DFT results

[r²SCAN+rVV10] Ag2 Cd1 P2 S6 (space group C2/c): hole DOS mass m_dh = 2.3 m0, valence band effective density of states N_v at 300 K = 8.7e+19 per cm³, energy offset between the first and second valence bands = 0.00 eV
[r²SCAN+rVV10] yttrium thiophosphate (space group P1̄): hole DOS mass m_dh = 2.9 m0, valence band effective density of states N_v at 300 K = 1.2e+20 per cm³, energy offset between the first and second valence bands = 0.05 eV
[r²SCAN+rVV10] I1 La1 Te1 (space group Pmmn): hole DOS mass m_dh = 2.0 m0, valence band effective density of states N_v at 300 K = 7.2e+19 per cm³, energy offset between the first and second valence bands = 0.01 eV
[r²SCAN+U+rVV10] I4 Mo1 O1 Tl1 (space group C2): hole DOS mass m_dh = 1.3 m0, valence band effective density of states N_v at 300 K = 3.7e+19 per cm³, separation of the two highest valence bands in the VBM spin channel = 0.14 eV